Computed values

TiNbZn in P63/mmc
functional: DFT-r2SCAN
unit-cell volume (6 atoms): 97.80 Å³

europium disilicide in I4$_1$/amd, no. 141
functional: DFT-r2SCAN
unit-cell volume (12 atoms): 248.8 Å³
volume per atom: 20.73 Å³